Simulation summary

| Formula | Space group | Case | Method | Remark | Result |
|---|---|---|---|---|---|
| 2H-WS2 | P6_3/mmc, no. 194 | C–Re complex (C_S–Re_W) | HSE06 | shallow levels aren't counted | q_max (most positive stable charge) 0 e; minimum stable defect charge q -1 e |
| NaPr(SeO4)2 | P-1, no. 2 | Mg dopant on a Pr site (Mg_Pr), in equilibrium with the phases into which the crystal would decompose | r2SCAN with HSE06 band edges | - | charge-state +1 formation energy (E_F at the VB maximum) 2.52 eV; charge-state 0 formation energy (E_F at the VB maximum) 3.60 eV; charge-state -1 formation energy (E_F at the VB maximum) 4.31 eV |
| Cu2InCrO4 | P-3m1, no. 164 | - | r2SCAN+U | - | formation energy relative to the convex hull 56 meV/atom; mass density 6.04 g/cc |
| MgAg2In | Fm-3m, no. 225 | - | r²SCAN | - | intraband plasma frequency Ω_p 7.7 eV; r.m.s. band velocity at the Fermi level 1.45 ×10⁶ m/s; N_↑(E_F) + N_↓(E_F) 0.20 per eV per atom; electron–phonon coupling constant λ 0.31; electron–phonon transport coupling constant λ_tr 0.32; phonon energy at which the cumulative transport electron-phonon coupling reaches half its total 7.2 meV |
| BaFeTe3 | P-1, no. 2 | - | r²SCAN | - | maximum magnetic moment on an individual atom 3.23 μB; saturation magnetic polarisation J_s 0.00 T; min(E_non-FM) − E_FM -28 meV per magnetic atom |
| In0.3125Ga0.6875P/In0.375Al0.625P, coherently strained to (001)-oriented GaAs | - | - | HSE06 + spin-orbit coupling | - | conduction-band edge of In0.375Al0.625P above that of In0.3125Ga0.6875P -0.194 eV; valence-band edge of In0.3125Ga0.6875P above that of In0.375Al0.625P 0.375 eV; theoretical E_g(In0.3125Ga0.6875P) 1.960 eV; theoretical E_g(In0.375Al0.625P) 2.141 eV |
| FeNi9Sn2 | P4/mmm, no. 123 | - | r²SCAN | - | site-resolved magnetic moment (Fe) 3.23 μB |
| ordered Cs0.5K0.5AlPb | P4mm, no. 99 | - | PBEsol | - | wavenumber of the lowest-lying optical phonon at the Brillouin zone centre (negative if imaginary) 24.85 cm-1 |
| Mn3Pt7 | C2/m, no. 12 | - | r²SCAN | - | maximum spin moment within an atomic sphere 4.11 μB |
| Sb8S9 | R-3m | - | r2SCAN+rVV10 | - | theoretical energy gap including spin-orbit interaction 0.00 eV |
| Zr2FeAu | P4/mmm, no. 123 | - | r²SCAN | - | ε″ (interband, 0.5 eV) 79; ε″ (interband, 0.75 eV) 55; ε″ (interband, 1 eV) 31; ε″ (interband, 1.25 eV) 26; ε″ (interband, 1.5 eV) 19; ε″ (interband, 2 eV) 16 |
| BaLa2Fe2O7 | I4/mmm, no. 139 | - | r2SCAN+U | has imaginary modes | largest imaginary phonon frequency -67 cm-1; phonon cutoff frequency 692 cm-1; highest LO phonon frequency at Γ 630 cm-1 |